Simulation summary

GGA-PBE predicts that L12 Ni3Si has a volume of the unit cell of 43.12 Å³ and a number of atoms in the cell of 4.
r2SCAN+D3(BJ) gives Sn3S5Se in P31m a volume of the unit cell of 212.4 Å³, a number of atoms in the cell of 9 and a volume per atom of 23.60 Å³.
vdW-DF-C09 predicts that Zn3In2 in R-3m has a volume of the unit cell (hexagonal axes, 15 atoms) of 298.1 Å³ and a volume per atom of 19.87 Å³.
HSE predicts that Ag3CuAl4Ge4S16 in P-4 has a volume of the unit cell (28 atoms) of 628.0 Å³.
r²SCAN gives Hf5Ga4Pb in Cmcm a volume of the unit cell of 780.0 Å³ and a number of atoms in the cell of 40.
B3LYP gives Pb3MgSnTe5 in R3m (remark: doubtful: this method may have relaxed the cell to another structure than the given one) a volume of the unit cell (hexagonal axes, 30 atoms) of 1105 Å³ and a volume per atom of 36.83 Å³.
HSE predicts that Ga2AlAsSb2 in Imm2 has a volume of the unit cell of 323.0 Å³ and a number of formula units Z of 2.
LDA predicts that Hf2Te in I4/mmm has a volume of the unit cell of 124.7 Å³, a number of formula units Z of 2 and a volume per atom of 20.78 Å³.
r²SCAN predicts that Sr4Hg5La in P4/mmm has a volume of the unit cell of 308.8 Å³, a number of formula units Z of 1 and a volume per atom of 30.88 Å³.
r²SCAN predicts that Y4Hf3Zr3O18 in Cm has a volume of the unit cell of 787.3 Å³ and a number of formula units Z of 2.
r²SCAN predicts that NaCoSi2O6 in C2/c has a volume of the unit cell of 398.0 Å³ and a number of formula units Z of 4.
HSE gives Cu2GeTe3 in Imm2 a volume of the unit cell of 324.9 Å³ and a number of atoms in the cell of 12.
r²SCAN predicts that TiTaAl4 in Amm2 has a volume of the unit cell of 189.5 Å³ and a number of formula units Z of 2.
r²SCAN predicts that RhPt5 in C2/m has a volume of the unit cell (Z = 2) of 180.4 Å³.
vdW-DF3-opt1 gives SrNbNO2 in I4cm a volume of the unit cell of 262.7 Å³ and a number of formula units Z of 4.
r²SCAN gives Sc7Hg4B12 in P-6m2 a volume of the unit cell (Z = 1) of 298.5 Å³.
r²SCAN predicts that alpha-cristobalite SiO2 in P41212 has a volume of the unit cell (12 atoms) of 171.8 Å³.
SOGGA11 gives HfNbV2C4 in Pmm2 a volume of the unit cell (8 atoms) of 85.49 Å³.
GGA-PBE predicts that antifluorite Mg2Sn has a volume of the unit cell (Z = 4) of 316.7 Å³.
SevenNet-0 (machine-learned potential) gives Pb2SeSO6 in Pm a volume of the unit cell of 161.7 Å³, a number of formula units Z of 1 and a volume per atom of 16.17 Å³.
PET-OMat-S (machine-learned potential) gives In3Ga2Sb3Te3 in Pmm2 a volume of the unit cell (Z = 1) of 391.9 Å³.
r²SCAN predicts that α-Sn in Fd-3m has a volume of the unit cell (8 atoms) of 283.0 Å³ and a volume per atom of 35.37 Å³.
r²SCAN predicts that pyrochlore La2Hf2O7 in Fd-3m has a volume of the unit cell (88 atoms) of 1250 Å³.
PBE+U predicts that DyEu4Tl2In in I4/mcm has a volume of the unit cell of 1111 Å³ and a number of formula units Z of 4.
r2SCAN+rVV10 predicts that Zn2AlPN4 in Pc has a volume of the unit cell of 165.6 Å³, a number of formula units Z of 2 and a volume per atom of 10.35 Å³.
r²SCAN gives ScTi2N3 in P4/nmm a volume of the unit cell (Z = 2) of 120.8 Å³ and a volume per atom of 10.07 Å³.
PET-OMat-S (machine-learned potential) predicts that Ga2PSb in C2/m (remark: doubtful) has a volume of the unit cell of 165.6 Å³, a number of formula units Z of 2 and a volume per atom of 20.70 Å³.
HSE predicts that TaNbO4 in P21/c has a volume of the unit cell (24 atoms) of 279.1 Å³ and a volume per atom of 11.63 Å³.
r²SCAN predicts that FePd5Cu6 in Immm has a volume of the unit cell (24 atoms) of 314.6 Å³.
GFN1-xTB (tight binding) predicts that fluorite-type CoSi2 in Fm-3m has a volume of the unit cell (12 atoms) of 164.1 Å³.
MACE-MPA-0 (machine-learned potential) gives Ca2Ge in P63/mmc a volume of the unit cell (6 atoms) of 161.1 Å³.
r²SCAN predicts that TaWMo2 in Fm-3m has a volume of the unit cell (Z = 4) of 258.6 Å³ and a volume per atom of 16.16 Å³.